r²SCAN predicts that Ca3MgGa8O16 [Pm] has a total spin moment of 0.00 μB per formula unit.

r²SCAN gives BaCrF5 [P212121] (remark: other calculations of this phase find no net moment) a total spin moment of 3.00 μB/formula unit.

r²SCAN gives monoclinic ScZr2Mn9 intermetallic [C2, monoclinic] a magnetic moment per formula unit of 0.00 μB.

r²SCAN gives tetragonal Rh2Co3 intermetallic [I4/mmm, tetragonal] a total magnetic moment of 7.18 μB per formula unit.